Simulation summary

| crystal | symmetry | method | remark | result |
|---|---|---|---|---|
| Ca3Ga2Si3O12 | Ia-3d | r2SCAN | - | volume of the unit cell 1720 Å³; number of atoms in the cell 160 |
| trigonal CrTiTaN3 | P3m1 | PBEsol | doubtful | volume of the conventional unit cell (12 atoms) 112.1 Å³; volume per atom 9.345 Å³ |
| orthorhombic CeNiRu2B2 | Cmmm | r2SCAN | - | cell volume 149.6 Å³; number of atoms in the cell 12 |
| cubic RaTcO3 | Pm-3m | r2SCAN | - | cell volume (Z = 1) 68.00 Å³ |